Formula  Space group  Method  Result
LuIn3  Pm-3m  LDA+U  unit cell volume 89.15 Å³; number of formula units Z 1; volume per atom 22.29 Å³
In2TeS  Ama2  MACE-MPA-0 (machine-learned potential)  unit cell volume 994.0 Å³; number of formula units Z 8
tetragonal TiCuSb  I4/mmm  PET-MAD-S 1.6 (machine-learned potential)  unit cell volume 205.1 Å³; number of formula units Z 4
monoclinic Ba8In2Ga  C2/m  r2SCAN  unit cell volume (Z = 2) 1009 Å³; volume per atom 45.85 Å³
rhombohedral BiFe3O6  R3  r2SCAN+U  unit cell volume (hexagonal axes, 30 atoms) 340.8 Å³
rock-salt NbC  -  PBEsol  unit cell volume (Z = 4) 88.25 Å³; volume per atom 11.03 Å³
tetragonal Pt3Ni2Cd  P4/mmm  PET-OMat-S (machine-learned potential)  unit cell volume (Z = 1) 87.94 Å³
Hg4S3Te  Pm  Stillinger-Weber (force field)  unit cell volume (8 atoms) 215.8 Å³
YPdIn  P-62m  r2SCAN  unit cell volume 195.8 Å³; number of formula units Z 3; volume per atom 21.76 Å³
Ag2NiSn  P4/mmm  r2SCAN  unit cell volume 66.33 Å³; number of atoms in the cell 4; volume per atom 16.58 Å³
rhombohedral YAgSSe  R-3m  HSE06  unit cell volume (hexagonal axes, Z = 6) 559.7 Å³
hexagonal CsHfBr3  P6_3/mmc  PBEsol  unit cell volume 311.6 Å³; number of formula units Z 2
rhombohedral Cd3HgZn4S8  R3m  HSE06  unit cell volume (hexagonal axes) 1090 Å³; number of formula units Z 3; volume per atom 22.70 Å³
rhombohedral Rb4Hf3Te8  R-3m  r2SCAN+rVV10  unit cell volume (hexagonal axes) 1575 Å³; number of formula units Z 3
rhombohedral Ag12Au4Te7Se  R32  r2SCAN  unit cell volume (hexagonal axes, 144 atoms) 3390 Å³; volume per atom 23.54 Å³
Rb2TaNbO6  Imm2  PBEsol  unit cell volume 265.0 Å³; number of atoms in the cell 20; volume per atom 13.25 Å³
monoclinic Ag2PbOsCl8  P2/m  r2SCAN+rVV10  unit cell volume (Z = 1) 291.8 Å³; volume per atom 24.32 Å³
W5AuBi  P3m1  r2SCAN  unit cell volume (Z = 11) 1434 Å³
BiCuO2  P21/m  optB86b-vdW  unit cell volume (8 atoms) 129.9 Å³
FeSi4As4  P1  r2SCAN  unit cell volume (9 atoms) 161.4 Å³
orthorhombic Mg2TiO4  Cmmm  r2SCAN  unit cell volume 150.2 Å³; number of formula units Z 2
monoclinic ReMn22B6  Cm  r2SCAN  unit cell volume (Z = 2) 650.8 Å³
tetragonal ZnSi3As2  I-4m2  r2SCAN+D4  unit cell volume (Z = 2) 250.1 Å³; volume per atom 20.84 Å³
CoTe  P4/nmm  r2SCAN+rVV10  unit cell volume 83.04 Å³; number of atoms in the cell 4; volume per atom 20.76 Å³
Li3FeMoO5  P-1  r2SCAN+U  unit cell volume 185.4 Å³; number of formula units Z 2
PdPt3SiGe3  Pm  PBE  unit cell volume 132.7 Å³; number of atoms in the cell 8
orthorhombic Hg3SSe2  Imm2  PET-MAD-S 1.6 (machine-learned potential)  unit cell volume 342.4 Å³; number of atoms in the cell 12
rhombohedral NiZn5  R32  r2SCAN+rVV10  unit cell volume (hexagonal axes, 18 atoms) 231.1 Å³
rhombohedral perovskite BiAlO3  -  WC  unit cell volume (hexagonal axes) 329.2 Å³; number of atoms in the cell 30
B3 AlP  -  PBEsol  unit cell volume 163.8 Å³; number of formula units Z 4
TiCu3P2  C2/m  r2SCAN+rVV10  unit cell volume 2140 Å³; number of formula units Z 26; volume per atom 13.72 Å³
Ag3Sn  I4/mmm  r2SCAN  unit cell volume (8 atoms) 151.2 Å³